First-principles data

[PET-OMat-S (machine-learned potential)] Y4Rh4Pb3Si (space group I4mm): cell volume (Z = 2) = 539.2 Å³